{"formula": "AgHg₂PdF₈", "sg": "P2/m, No. 10", "xc": "DFT (r2SCAN)", "splitting between the top valence band and the next same-spin band [eV]": 0.05}
{"formula": "NaV₂O₅", "sg": "Pmn2₁, No. 31", "xc": "r2SCAN+U", "splitting between the top valence band and the next same-spin band [eV]": 0.00}
{"formula": "Nd₃NiAlS₇", "sg": "P6₃, No. 173", "xc": "DFT (r2SCAN)", "splitting between the top valence band and the next same-spin band [eV]": 0.00}
{"formula": "MnGa₂TeSe₃", "sg": "P1, No. 1", "xc": "r2SCAN+rVV10", "splitting between the top valence band and the next same-spin band [eV]": 0.11}
{"formula": "Cu2MgF6", "sg": "Pnnm", "xc": "DFT (r2SCAN)", "splitting between the top valence band and the next same-spin band [eV]": 0.15}
{"formula": "CsLiPuSe₃", "sg": "Cmcm, No. 63", "xc": "r2SCAN+rVV10", "splitting between the top valence band and the next same-spin band [eV]": 0.00}
{"formula": "LiNiBO₃ (lithium nickel borate)", "sg": "P1̄, No. 2", "xc": "r2SCAN+U", "splitting between the top valence band and the next same-spin band [eV]": 0.02}
{"formula": "Ba₂YCu₃O₆F", "sg": "Pmmm, No. 47", "xc": "DFT (r2SCAN)", "splitting between the top valence band and the next same-spin band [eV]": 0.00}
{"formula": "Ba₆Y₂Fe₄O₁₅", "sg": "P2/c, No. 13", "xc": "r2SCAN+U", "splitting between the top valence band and the next same-spin band [eV]": 0.00}
{"formula": "Hg4MnTe5", "sg": "I-4", "xc": "r2SCAN+rVV10", "splitting between the top valence band and the next same-spin band [eV]": 0.00}
{"formula": "Ra₂GdMoO₆", "sg": "I4/mmm, No. 139", "xc": "r2SCAN+U", "splitting between the top valence band and the next same-spin band [eV]": 1.47}
{"formula": "K₃La₂USe₆", "sg": "C2/m, No. 12", "xc": "r2SCAN+rVV10", "splitting between the top valence band and the next same-spin band [eV]": 0.00}
{"formula": "LaFe₃(BO₃)₄ (lanthanum ferroborate)", "sg": "R32, No. 155", "xc": "r2SCAN+U", "splitting between the top valence band and the next same-spin band [eV]": 0.24}
{"formula": "LiFe(HPO₃)₂", "sg": "I4̄2d, No. 122", "xc": "r2SCAN+U", "splitting between the top valence band and the next same-spin band [eV]": 0.00}
{"formula": "V2O3", "sg": "P1", "xc": "r2SCAN+U", "splitting between the top valence band and the next same-spin band [eV]": 0.01}
{"formula": "NaCa₃OsO₆", "sg": "R3̄c, No. 167", "xc": "DFT (r2SCAN)", "splitting between the top valence band and the next same-spin band [eV]": 0.00}
{"formula": "HgFeNpO6", "sg": "P42nm", "xc": "r2SCAN+U", "splitting between the top valence band and the next same-spin band [eV]": 0.23}
{"formula": "Sr3CuMnO6", "sg": "C2/c", "xc": "r2SCAN+U", "splitting between the top valence band and the next same-spin band [eV]": 0.24}
{"formula": "Li2Mn3AlO8", "sg": "C2/m", "xc": "r2SCAN+U", "splitting between the top valence band and the next same-spin band [eV]": 1.79}
{"formula": "CuZnNiF6", "sg": "P42nm", "xc": "r2SCAN+U", "splitting between the top valence band and the next same-spin band [eV]": 0.00, "splitting between the highest spin-up and highest spin-down valence states [eV]": 0.70}
{"formula": "NaRa₃RuO₆", "sg": "R3̄c, No. 167", "xc": "DFT (r2SCAN)", "splitting between the top valence band and the next same-spin band [eV]": 0.00}
{"formula": "Ag₂Cr₂GeS₆", "sg": "C2/m, No. 12", "xc": "DFT (r2SCAN)", "splitting between the top valence band and the next same-spin band [eV]": 0.11}
{"formula": "EuAt2", "sg": "P-3m1", "xc": "r2SCAN+rVV10", "splitting between the top valence band and the next same-spin band [eV]": 0.00}
{"formula": "LiPdGeO₄", "sg": "Imma, No. 74", "xc": "DFT (r2SCAN)", "splitting between the top valence band and the next same-spin band [eV]": 0.04}
{"formula": "LiGdSeS", "sg": "R3m, No. 160", "xc": "DFT (r2SCAN)", "splitting between the top valence band and the next same-spin band [eV]": 0.00}
{"formula": "Sc2CrTeO8", "sg": "Cmmm", "xc": "DFT (r2SCAN)", "splitting between the top valence band and the next same-spin band [eV]": 0.38}
{"formula": "RbCrCl3", "sg": "P-1", "xc": "r2SCAN+U+rVV10", "splitting between the top valence band and the next same-spin band [eV]": 0.01}
{"formula": "K₂CuPu₃O₁₂", "sg": "C2/m, No. 12", "xc": "DFT (r2SCAN)", "splitting between the top valence band and the next same-spin band [eV]": 0.31}
{"formula": "Cs₂KUCl₆", "sg": "Fm3̄m, No. 225", "xc": "r2SCAN+U", "splitting between the top valence band and the next same-spin band [eV]": 0.00}
{"formula": "Na₃NpF₇", "sg": "Cm, No. 8", "xc": "DFT (r2SCAN)", "splitting between the top valence band and the next same-spin band [eV]": 0.03, "splitting between the highest spin-up and highest spin-down valence states [eV]": 2.92}
{"formula": "ScCrN₂", "sg": "R3̄m, No. 166", "xc": "DFT (r2SCAN)", "splitting between the top valence band and the next same-spin band [eV]": 0.26}
{"formula": "Li₂NpS₃", "sg": "C2/m, No. 12", "xc": "DFT (r2SCAN)", "splitting between the top valence band and the next same-spin band [eV]": 0.02}